| Formula | Space group | System | Method | Remark | Result |
|---|---|---|---|---|---|
| Ca5MgCu | P4/mmm | - | r2SCAN | - | CIE L* 89; a* (CIELAB colour) -4; CIE b* 11; chroma (C*ab) 11 |
| stannite Ag2CdGeSe4 | I-42m | - | HSE06 | - | computed minimum direct band gap 0.87 eV |
| AuSb2Se | Pmmm | - | r2SCAN | - | C_abs/V of a small sphere in water (400–700 nm) 9.0 μm²/μm³; C_abs/V of a small sphere in water (700–1350 nm) 2.7 μm²/μm³ |
| Pbam PbZrO3(001), distorted by relaxation, on Fm-3m Rh(100) | - | - | r2SCAN+rVV10 | an idealized interface; this method failed its lab check | inverse interfacial capacitance density at fixed ionic positions -1.2 m²/F; extra SiO₂-equivalent thickness with electronic screening only -0.4 Å |
| YThOsGa | Amm2 | - | r2SCAN | - | DOS at EF 0.72 per eV per atom |
| GaBN2 (11-20) | P3m1 | d_slab = 7.2 Å | PBEsol | - | surface ionization potential 5.3 eV |
| Mg2Cr3TiS8 | R-3m | at 300 K | r2SCAN | - | lattice thermal conductivity κL in the a direction 13 W m-1 K-1; κ_lat (b axis) 13 W m-1 K-1; lattice thermal conductivity along the c axis 13 W m-1 K-1 |
| NpSn2F8 | C2/m | recoil-free γ-ray resonance absorption by tin-119 | r2SCAN+rVV10 | - | Sn IS vs. CaSnO3 or SnO2 4.30 mm/s; tin quadrupole splitting Δ 1.49 mm/s; principal component of the electric field gradient at the tin site -17.6 ×10²¹ V/m²; Sn quadrupolar asymmetry parameter ηQ 0.38 |